Calculated properties

C$_{15}$H$_{15}$Hf [P6$_3$/m]
functional: r2SCAN+rVV10
mean Bader basin volume V$_{Bader}$ of Hf: 17.2 Å3
mean Bader basin volume V$_{Bader}$ of C: 10.7 Å3
mean Bader basin volume V$_{Bader}$ of H: 5.9 Å3

Ti4GaAs [P4/mcc]
functional: r2SCAN meta-GGA
mean Bader basin volume V$_{Bader}$ of Ti: 13.9 Å3
mean Bader basin volume V$_{Bader}$ of Ga: 20.5 Å3
mean Bader basin volume V$_{Bader}$ of As: 20.7 Å3

La$_5$Co$_2$Al$_3$ [Cmcm]
functional: r2SCAN meta-GGA
mean Bader basin volume V$_{Bader}$ of La: 27.1 Å3
mean Bader basin volume V$_{Bader}$ of Co: 22.7 Å3
mean Bader basin volume V$_{Bader}$ of Al: 24.6 Å3

FeCo$_2$B [Pnma]
functional: r2SCAN meta-GGA
mean Bader basin volume V$_{Bader}$ of Fe: 9.8 Å3
mean Bader basin volume V$_{Bader}$ of Co: 10.2 Å3
mean Bader basin volume V$_{Bader}$ of B: 7.9 Å3

Cs₂KPuCl₆ [P2₁/c]
functional: r2SCAN+U
mean Bader basin volume V$_{Bader}$ of Cs: 41.1 Å3
mean Bader basin volume V$_{Bader}$ of K: 20.9 Å3
mean Bader basin volume V$_{Bader}$ of Pu: 20.3 Å3
mean Bader basin volume V$_{Bader}$ of Cl: 38.1 Å3

Pd$_{12}$Al$_3$Bi [P4/mmm]
functional: r2SCAN meta-GGA
mean Bader basin volume V$_{Bader}$ of Pd: 16.9 Å3
mean Bader basin volume V$_{Bader}$ of Al: 7.4 Å3
mean Bader basin volume V$_{Bader}$ of Bi: 18.2 Å3

LaPdSn$_3$ [I4mm]
functional: r2SCAN meta-GGA
mean Bader basin volume V$_{Bader}$ of La: 25.5 Å3
mean Bader basin volume V$_{Bader}$ of Pd: 23.0 Å3
mean Bader basin volume V$_{Bader}$ of Sn: 26.7 Å3

Li2Mn3GaO8 [C2/m]
functional: r2SCAN+U
mean Bader basin volume V$_{Bader}$ of Li: 3.2 Å3
mean Bader basin volume V$_{Bader}$ of Mn: 7.1 Å3
mean Bader basin volume V$_{Bader}$ of Ga: 7.0 Å3
mean Bader basin volume V$_{Bader}$ of O: 13.1 Å3